At the r2SCAN+rVV10 level, a hexagonal NiSb (10$\bar{1}$1)/tetragonal CdSnP$_{2}$ (100) stack (remark: this method failed a lab check: work of separation) shows a work of interfacial separation of 1.64 J/m2.

According to BLYP, the (101) surface of Ir5InAl4 (space group P4/mmm) (8.8 Å film) has a near-Fermi-level density of states (DOS, window half-width ≈ 0.2 eV) of 0.454 states/eV per atom.

According to r²SCAN, Ru$_{2}$B$_{3}$ (space group P6$_{3}$/mmc) (shear strain of +3.38% between the [11$\bar{2}$0] and [0001] directions) has a ⟨d$_{NN}$⟩ of 2.027 Å, a shortest Ru–neighbor distance in the first coordination shell of 2.157 Å and a longest Ru–X distance (X = first-shell neighbor) of 2.226 Å.

According to r²SCAN, TiRu2MoN4 (space group P-3m1) has a volume per atom of 10.0 A^3/atom.

According to r²SCAN, CuGaSi2O6 (space group R3) (-2% biaxial strain in the (0001) plane) has a volume per atom of 8.7 A^3/atom.

At the N12 level, Mg$_{4}$La$_{2}$PtCd (space group Amm2) shows a volume per atom of 24.6 A^3/atom.

According to r2SCAN+U+rVV10, chromium tetrafluoride (space group C2/c) has an effective mass of holes in the a direction of 22 m0 and a hole eff. mass (b direction) of 36 m0.

According to r2SCAN+rVV10 shifted to the HSE06 gap, C$_{16}$H$_{16}$ClNO$_{2}$ (space group P$\bar{1}$) has a static refractive index n(0) of 1.80, a high-frequency relative permittivity of 3.23, a 589 nm refractive index of 1.85, an optical birefringence (λ → ∞) of 0.395, a birefringence value (Δn) at λ = 589 nm of 0.456 and an Abbe number V$_{d}$ of 18.